DFT results

- manganese aluminum carbide Mn$_3$AlC [Pm$\bar{3}$m, cubic], (1 0 0) surface plane, outermost layer Mn$_2$C, subsurface MnAl: r2SCAN E$_{vac}$ − E$_F$ 4.42 eV
- PbNb2O6 [Amm2]: r2SCAN+rVV10 with the gap of HSE06, with independent particles film extinction coefficient at 248 nm 0.89, 248 nm refractive index (RI) of the film 3.46
- LaScCu10 [Pmmm]: r2SCAN absolute value of the nuclear quadrupole coupling constant of scandium 18.7 MHz, highest pure quadrupole resonance frequency of scandium 3.99 MHz
- ordered Ba$_{0.75}$Sr$_{0.25}$Ag [Pm, monoclinic]: r2SCAN zz component of the Sr electric-field-gradient tensor in its principal axis system 3.30 ×10²¹ V/m², EFG asymmetry parameter η at the Sr site 0.73, absolute value of the nuclear quadrupole coupling constant of strontium 24.4 MHz, highest pure quadrupole resonance frequency of strontium 3.88 MHz
- manganese beryllium zinc oxide MnBeZn$_2$O$_4$ [I$\bar{4}$2m, tetragonal], on the lattice of MgBeZn2O4: PBE0 min. optical phonon freq. at Γ (imag. as negative) 147.0 cm^-1
- barium europium niobium oxide Ba$_2$EuNbO$_6$ [C2/c, monoclinic]: r2SCAN stiffness coefficient c$_{46}$ -5.5 GPa
- IrNi5 [P-62m]: r2SCAN DOS near E$_F$ (about ±0.4 eV) 1.187 states/eV per atom, spin polarisation in the vicinity of the Fermi level -68.53 %, largest on-site spin moment 0.908 μB
- cesium gadolinium iron oxide CsGdFeO$_3$ [P2$_1$/m, monoclinic]: r2SCAN+U absolute value of the nuclear quadrupole coupling constant of gadolinium 584 MHz, highest pure quadrupole resonance frequency of gadolinium 336 MHz, zz component of the Fe electric-field-gradient tensor in its principal axis system 23.9 ×10²¹ V/m², EFG asymmetry parameter η at the Fe site 0.33